Simulation summary

Compound; Symmetry; Functional; Calculated band gap, with any spin-orbit shift, less the depth of the self-trapped electron's level [eV]
Hf2 O6 Ti1; Pbcn; derived from HSE06, and from the study of self-trapping (r²SCAN, with the carrier's self-interaction removed), with any spin-orbit correction; 3.50